Calculated properties

Ag2Au in C2/m
functional: r2SCAN meta-GGA
shortest Ag–Ag bond length: 2.88 Å
shortest Au–Au bond length: 2.88 Å

YCoSn intermetallic in P-62m
functional: r2SCAN meta-GGA
NN Co–Sn separation: 2.70 Å
NN Y–Co separation: 2.93 Å

K2ClF6 in C2/m
functional: r2SCAN meta-GGA
NN Cl–F separation: 1.79 Å
NN K–F separation: 2.67 Å

La2Pt5Zn5 intermetallic in Pmmm
functional: r2SCAN meta-GGA
NN Pt–Zn separation: 2.60 Å
NN La–Pt separation: 3.03 Å